Computed values

At the r²SCAN level, Pd$_{13}$As$_2$ (P-1) shows a mean Bader charge on palladium atoms of -0.05 e and a mean Bader charge on arsenic atoms of 0.33 e.

At the r²SCAN level, NaYSi2O (R-3m) shows a modulus of rigidity (G) of 22.8 GPa and an elastic modulus of 56.8 GPa.

At the r²SCAN level, Pt$_3$Pd$_4$Mg (C2/m) shows a d$_{NN}$(Mg–Pd) of 2.73 Å and a d$_{NN}$(Pd–Pt) of 2.74 Å.

According to a dielectric-dependent hybrid with spin–orbit coupling, the SrTi$_{0.5}$Hf$_{0.5}$O$_3$/KSbO$_3$ heterojunction on a (001) SrTiO$_3$ substrate (remark: this method failed a lab check: barrier for electrons) has a barrier height for electrons going from SrTi0.5Hf0.5O3 to KSbO3 of -3.680 eV.

At the r²SCAN level, Y$_2$CmN$_3$ (P-3m1) shows a L* of 58, a colour parameter a* of 0.00, a colour coordinate b* of 2 and a CIELAB chroma C* of 2.

According to r²SCAN, InYTeO$_6$ (P-31c) (at 300 kelvin) has a phonon frequency below which 50% of the heat is carried of 61 cm^-1 and a phonon frequency below which 90% of the heat is carried of 157 cm^-1.

According to r²SCAN, Sn$_2$AgCuSc$_2$ (P3m1) has a V$_{zz}$(Cu) of -0.98 ×10²¹ V/m², a Cu-site field-gradient asymmetry parameter of 0.00, a magnitude of C$_Q$(Cu) of 5.23 MHz, a highest nuclear quadrupole resonance frequency of copper of 2.61 MHz, a V$_{zz}$(Ag) of 1.43 ×10²¹ V/m² and an Ag-site field-gradient asymmetry parameter of 0.00.

According to r²SCAN, Al$_{12}$ZnY$_4$ (Im-3m) has a V$_{zz}$(Y) of 5.15 ×10²¹ V/m², an Y-site field-gradient asymmetry parameter of 0.00 and a V$_{zz}$(Zn) of 0.00 ×10²¹ V/m².

According to HSE, the (010) surface of Al2Se3 (Cc) (ending in Al over AlSe3, from the bulk band edges) has a surface ionization potential (IP) of 6.26 eV.

At the HSE level, Sc2O (P-3m1) shows a theoretical VBM–CBM gap of 0.00 eV.

At the revTPSS level, FeRh$_4$La$_2$As$_3$ (P-4m2) shows a magnetic moment of 0.30 μB per atom.

At the HSE level, Y5PS4 (I4/m) shows a theoretical VBM–CBM gap of 0.00 eV.